{"compound": "Sc2VCo3", "space_group": "R-3m", "method": "r²SCAN", "resistivity ρ at 300 K [μΩ-cm]": 17.3}
{"compound": "BaIrIn2", "space_group": "Cmcm", "method": "PBEsol+SOC", "resistivity ρ at 300 K [μΩ-cm]": 48.0}
{"compound": "TaCu2", "space_group": "P6/mmm", "method": "r²SCAN", "resistivity ρ at 300 K [μΩ-cm]": 12.3}
{"compound": "Sc4SbTe3", "space_group": "I4/mmm", "method": "r²SCAN", "resistivity ρ at 300 K [μΩ-cm]": 40.0}